Simulation summary

Crystal & Symmetry & Functional & Remark & Result \\
\hline
Ga3Al2P4Bi & R3m & optPBE-vdW & - & unit cell volume (hexagonal axes) 697.0 Å³; number of formula units Z 3 \\
fcc Ni & - & LDA & - & unit cell volume (4 atoms) 40.17 Å³; volume per atom 10.04 Å³ \\
CuPt-ordered In2AsSb & R3m & PBEsol & - & unit cell volume (hexagonal axes, 12 atoms) 376.9 Å³; volume per atom 31.41 Å³ \\
Ag-Cu-Al compound AgCu2Al2 & P3m1 & LDA & - & unit cell volume (Z = 1) 72.67 Å³ \\
CdHgSTe & Pm & Stillinger-Weber (force field) & - & unit cell volume 232.8 Å³; number of atoms in the cell 8; volume per atom 29.11 Å³ \\
BaAgIn4 & Cmcm & r2SCAN & - & unit cell volume 653.8 Å³; number of formula units Z 4; volume per atom 27.24 Å³ \\
MgZnS2 & P-4m2 & HSE06 & - & unit cell volume (4 atoms) 85.44 Å³ \\
sphalerite-type CdSe & - & BLYP & - & unit cell volume (8 atoms) 252.4 Å³ \\
AuP3O8 & C2/m & r2SCAN & - & unit cell volume (Z = 2) 306.0 Å³ \\
Ti6NbMoC4 & R3m & HSE03+SOC & - & unit cell volume (hexagonal axes) 465.9 Å³; number of formula units Z 3 \\
titanium sulfide TiS & P-6m2 & r2SCAN+rVV10 & - & unit cell volume 29.52 Å³; number of formula units Z 1; volume per atom 14.76 Å³ \\
RhPt & Pm-3m & HSE06 & - & unit cell volume (Z = 1) 29.20 Å³; volume per atom 14.60 Å³ \\
Hg2Pb2AsP2Sb & C2 & LDA & - & unit cell volume (16 atoms) 462.8 Å³; volume per atom 28.92 Å³ \\
Cr-Rh compound Cr5Rh & P4/mmm & rMS-RPBEl & doubtful & unit cell volume 76.54 Å³; number of atoms in the cell 6 \\
La-Hg-Cd compound LaHgCd & P6_3/mmc & PBEsol & - & unit cell volume (Z = 2) 151.1 Å³ \\
scandium indium sulfide Sc2InS4 & C2/m & r2SCAN & - & unit cell volume 644.8 Å³; number of atoms in the cell 28 \\
RbAlPH & P6_3mc & PET-OMat-S (machine-learned potential) & - & unit cell volume 177.2 Å³; number of formula units Z 2 \\
Ga4PN3 & P-43m & PET-OMAD-S (machine-learned potential) & - & unit cell volume (Z = 1) 106.7 Å³ \\
TaSi2C3 & P3m1 & SevenNet-0 (machine-learned potential) & - & unit cell volume 139.9 Å³; number of atoms in the cell 12; volume per atom 11.66 Å³ \\
yttrium aluminum oxide YAlO3 & R-3c & LDA & - & unit cell volume (hexagonal axes, Z = 6) 291.7 Å³ \\
K2C5O9N8 & P-1 & r2SCAN & - & unit cell volume 613.4 Å³; number of atoms in the cell 48; volume per atom 12.78 Å³ \\
Ta3W2C3Si2 & R3m & PBEsol & - & unit cell volume (hexagonal axes) 385.5 Å³; number of atoms in the cell 30; volume per atom 12.85 Å³ \\
GeSiO4 & Cmmm & PBE+D3 & - & unit cell volume 106.2 Å³; number of atoms in the cell 12; volume per atom 8.853 Å³ \\
Pt-Cu-Al compound Pt2CuAl & P4/mmm & rev-vdW-DF2 & - & unit cell volume 55.69 Å³; number of atoms in the cell 4 \\
NaSbTe2 & R-3m & LAK & - & unit cell volume (hexagonal axes, Z = 3) 398.8 Å³; volume per atom 33.23 Å³ \\
Al4NAsSb2 & R3m & r2SCAN & - & unit cell volume (hexagonal axes, 24 atoms) 544.0 Å³ \\
lutetium iridium fluoride LuIrF6 & R-3 & r2SCAN+rVV10 & - & unit cell volume (hexagonal axes, 24 atoms) 328.1 Å³ \\
strontium hafnium zirconium oxide Sr2HfZrO6 & P4/mmm & PBE & - & unit cell volume (10 atoms) 143.6 Å³; volume per atom 14.36 Å³ \\
Ru-Co-Cu compound Ru3Co3Cu2 & Pmm2 & PBEsol & - & unit cell volume (Z = 1) 94.82 Å³ \\
C19H17NO3 & P-1 & r2SCAN+rVV10 & - & unit cell volume (80 atoms) 730.4 Å³ \\
2H-GaAs & - & HISS & - & unit cell volume (4 atoms) 89.74 Å³ \\
tau-MnAl & P4/mmm & PET-OMat-S (machine-learned potential) & - & unit cell volume 26.59 Å³; number of formula units Z 1; volume per atom 13.29 Å³ \\